Simulation summary

InGa2N3 (#156)
functional: GGA-PBEsol
volume of the conventional unit cell: 152.4 Å³
number of atoms in the cell: 12
volume per atom: 12.70 Å³

HfNbSeTe3 (#6)
functional: rVV10
volume of the conventional unit cell: 168.9 Å³
number of formula units Z: 1
volume per atom: 28.14 Å³

Y4As3 (#220)
functional: r²SCAN+D4
volume of the conventional unit cell (Z = 4): 657.7 Å³
volume per atom: 23.49 Å³

HfAuCuZn (F-43m)
functional: SCAN
volume of the conventional unit cell (Z = 4): 248.1 Å³
volume per atom: 15.50 Å³

In2NP (#160)
functional: SevenNet-0 (machine-learned potential)
volume of the conventional unit cell (hexagonal axes, Z = 3): 249.8 Å³

NaV4O5 (#8)
functional: r²SCAN+U
volume of the conventional unit cell (20 atoms): 206.6 Å³

V6WGe (#200)
functional: HSE12
volume of the conventional unit cell: 107.7 Å³
number of atoms in the cell: 8
volume per atom: 13.46 Å³

Cu3CoFe8O16 (Pmna)
functional: r²SCAN
volume of the conventional unit cell: 586.3 Å³
number of formula units Z: 2

NiTe (I4/m)
functional: r²SCAN+SOC
volume of the conventional unit cell (Z = 8): 320.5 Å³

ordered Sn0.375Si0.625 (#25)
functional: PET-OMAD-S (machine-learned potential)
volume of the conventional unit cell: 198.9 Å³
number of atoms in the cell: 8

rock-salt NaF (Fm-3m)
functional: RPBE
volume of the conventional unit cell: 113.2 Å³
number of formula units Z: 4

MgZn3Se4 (#221)
functional: LDA
volume of the conventional unit cell: 146.4 Å³
number of formula units Z: 1

La2Pd6Al (#166)
functional: r²SCAN
volume of the conventional unit cell (hexagonal axes, 27 atoms): 515.9 Å³
volume per atom: 19.11 Å³

Sc4Ga13 (#65)
functional: r²SCAN
volume of the conventional unit cell: 596.4 Å³
number of atoms in the cell: 34

Nb2Ru (P4/mmm)
functional: MACE-MPA-0 (machine-learned potential)
volume of the conventional unit cell: 100.8 Å³
number of formula units Z: 2

CuAl (#198)
functional: r²SCAN
volume of the conventional unit cell (8 atoms): 106.3 Å³

La2Lu2Ge2O (I4/mmm)
functional: HSE
volume of the conventional unit cell: 329.5 Å³
number of formula units Z: 2
volume per atom: 23.54 Å³

Sc4AsSe3 (#221)
functional: r²SCAN
volume of the conventional unit cell: 162.7 Å³
number of atoms in the cell: 8

W6ZnSiSe6 (#174)
functional: PET-OMAD-S (machine-learned potential)
volume of the conventional unit cell (Z = 1): 257.4 Å³

CsRb3Ni2O4 (#38)
functional: HSE
volume of the conventional unit cell: 484.1 Å³
number of formula units Z: 2

HgS (R3m)
functional: PET-OMAD-S (machine-learned potential)
volume of the conventional unit cell (hexagonal axes, 36 atoms): 911.5 Å³
volume per atom: 25.32 Å³

InCu7O4 (#12)
functional: GGA-PBE
volume of the conventional unit cell: 353.3 Å³
number of formula units Z: 2

GaPH3Cl3 (#186)
functional: r²SCAN+D4
volume of the conventional unit cell (16 atoms): 335.2 Å³
volume per atom: 20.95 Å³

Sc8Si4TeSe3 (#166)
functional: GAM
volume of the conventional unit cell (hexagonal axes): 1009 Å³
number of formula units Z: 3

Re3B (#63)
functional: r²SCAN
volume of the conventional unit cell (16 atoms): 197.0 Å³

Ag4MgGe (#187)
functional: GGA-PBE
volume of the conventional unit cell: 108.7 Å³
number of formula units Z: 1

TiSn3O8 (#71)
functional: r²SCAN
volume of the conventional unit cell (24 atoms): 280.3 Å³

ThI2Br2 (#82)
functional: r²SCAN+rVV10
volume of the conventional unit cell (20 atoms): 713.0 Å³
volume per atom: 35.65 Å³

LiZrIrSi (#216)
functional: GGA-PBEsol
volume of the conventional unit cell: 232.6 Å³
number of formula units Z: 4
volume per atom: 14.54 Å³

ScIn2GaN4 (#12)
functional: GGA-PBEsol
volume of the conventional unit cell (16 atoms): 183.0 Å³

Sn2Ge13Si (#156)
functional: PET-OMAD-S (machine-learned potential)
volume of the conventional unit cell: 383.9 Å³
number of formula units Z: 1
volume per atom: 23.99 Å³

Sr2IrRhN2 (#47)
functional: r²SCAN+rVV10
volume of the conventional unit cell (Z = 1): 110.2 Å³